First-principles data

| crystal | symmetry | theory | spin magnetisation [T] |
|---|---|---|---|
| RbSrCrO₄ | #11 | r2SCAN + spin-orbit coupling | 0.09 |
| CaFe₅As₃ | #11 | r2SCAN + spin-orbit coupling | 0.31 |
| CuMnIrS4 | Imma | r2SCAN + spin-orbit coupling | 0.30 |
| Co₂Zn | #139 | r2SCAN + spin-orbit coupling | 1.14 |